4H-CSi, C-site Mn, 2a position with (x, y, z) = (0, 0, 0.19); HSE06; ZPL of the conduction-band-to-defect transition (initial charge state +2): 1.67 eV; reorganisation energy λ for electron capture by a centre of charge +2: 0.59 eV; luminescence peak if a centre of charge +2 captures an electron radiatively: 1.08 eV; free-to-bound emission linewidth at 300 K (electron capture in charge state +2): 0.48 eV
Ca2BiO6As (Cmc2_1), V(As) defect; r2SCAN with HSE06 band edges (remark: further charges may be stable); ZPL of the conduction-band-to-defect transition (initial charge state -2): 2.36 eV; reorganisation energy λ for electron capture by a centre of charge -2: 0.85 eV; average phonon energy for electron capture in charge state -2: 63 meV; Huang–Rhys factor (lower bound) for electron capture in the -2 charge state: 13.6; classical activation energy for non-radiative electron capture by a centre of charge -2: 0.68 eV; luminescence peak if a centre of charge -2 captures an electron radiatively: 1.52 eV
ZnCdMg2O4 (I-42m), N(O) defect; r2SCAN with HSE06 band edges; ZPL position for hole capture by a center of charge -1: 2.20 eV; E_rel (h⁺ capture at q = -1): 0.58 eV; mean phonon energy E_ph for capture of a hole by the -1 charge state: 54 meV; lower limit of the Huang-Rhys parameter for hole capture at q = -1: 10.8; classical NMP hole-capture barrier (initial charge state -1): 1.12 eV; emission peak energy for radiative hole capture in charge state -1: 1.62 eV
zinc-blende indium phosphide, Ba(In) defect; DD-RSH-CAM; ZPL position for hole capture by a center of charge -1: 0.85 eV; mean phonon energy E_ph for capture of a hole by the -1 charge state: 18 meV
silver tetrafluoroaurate (AgAuF4) (I4/mcm), V(Au) defect; r2SCAN with HSE06 band edges (remark: further charges may be stable); ZPL position for hole capture by a center of charge -1: 1.42 eV; E_rel (h⁺ capture at q = -1): 0.15 eV; emission peak energy for radiative hole capture in charge state -1: 1.27 eV; spectral width of the emission at T = 300 K (h⁺ capture, initial q = -1): 0.20 eV
calcium monophosphide (CaP) (P-62m), Si(P) defect, reduced coordinates (0, 0, 0.3), position 2e; r2SCAN with HSE06 band edges; ZPL position for hole capture by a center of charge -1: 0.58 eV; E_rel (h⁺ capture at q = -1): 0.22 eV; mean phonon energy E_ph for capture of a hole by the -1 charge state: 35 meV; lower limit of the Huang-Rhys parameter for hole capture at q = -1: 6.4; classical NMP hole-capture barrier (initial charge state -1): 0.14 eV; emission peak energy for radiative hole capture in charge state -1: 0.36 eV
vanadium pentoxide (V2O5) (Cc), Ti(V) defect, site 4a: 0.2 0.27 0.71; r2SCAN with HSE06 band edges (remark: further charges may be stable); ZPL of the conduction-band-to-defect transition (initial charge state 0): 1.87 eV; reorganisation energy λ for electron capture by a centre of charge 0: 1.26 eV; average phonon energy for electron capture in charge state 0: 71 meV; Huang–Rhys factor (lower bound) for electron capture in the 0 charge state: 17.7
molybdenite (molybdenum disulfide) (P6_3/mmc), V(S) defect; r2SCAN+rVV10 with HSE06 band edges; ZPL position for hole capture by a center of charge -1: 0.96 eV; E_rel (h⁺ capture at q = -1): 0.07 eV; emission peak energy for radiative hole capture in charge state -1: 0.89 eV; spectral width of the emission at T = 300 K (h⁺ capture, initial q = -1): 0.14 eV
PZT 50/50 (Pb2ZrTiO6) (R3m), Fe(i) defect; r2SCAN with HSE06 band edges (remark: further charges may be stable); ZPL position for hole capture by a center of charge +2: 2.05 eV; E_rel (h⁺ capture at q = +2): 0.60 eV; mean phonon energy E_ph for capture of a hole by the +2 charge state: 48 meV; lower limit of the Huang-Rhys parameter for hole capture at q = +2: 12.5; classical NMP hole-capture barrier (initial charge state +2): 0.88 eV; emission peak energy for radiative hole capture in charge state +2: 1.45 eV
Mg2TeSe (I-42d), V(Mg) defect; r2SCAN+rVV10 with HSE06 band edges; ZPL of the conduction-band-to-defect transition (initial charge state -1): 1.33 eV; reorganisation energy λ for electron capture by a centre of charge -1: 0.43 eV; average phonon energy for electron capture in charge state -1: 26 meV; Huang–Rhys factor (lower bound) for electron capture in the -1 charge state: 16.3; classical activation energy for non-radiative electron capture by a centre of charge -1: 0.47 eV; luminescence peak if a centre of charge -1 captures an electron radiatively: 0.90 eV
TiInCu3Te4 (P2_1/m), V(Ti) defect; r2SCAN+rVV10 with HSE06 band edges (remark: further charges may be stable; By its imaginary polar vibration the perfect crystal would distort at 0 K, and these numbers are for the undistorted form); ZPL of the conduction-band-to-defect transition (initial charge state 0): 0.59 eV; reorganisation energy λ for electron capture by a centre of charge 0: 0.38 eV; average phonon energy for electron capture in charge state 0: 9 meV; Huang–Rhys factor (lower bound) for electron capture in the 0 charge state: 41.4; classical activation energy for non-radiative electron capture by a centre of charge 0: 0.03 eV
In2BaO4 (P2_1/c), Mg(In) defect, reduced coordinates (0.08, 0.24, 0.19), position 4e; r2SCAN with HSE06 band edges (remark: further charges may be stable); ZPL of the conduction-band-to-defect transition (initial charge state 0): 1.75 eV; reorganisation energy λ for electron capture by a centre of charge 0: 0.62 eV; average phonon energy for electron capture in charge state 0: 50 meV; Huang–Rhys factor (lower bound) for electron capture in the 0 charge state: 12.5; classical activation energy for non-radiative electron capture by a centre of charge 0: 0.51 eV; luminescence peak if a centre of charge 0 captures an electron radiatively: 1.13 eV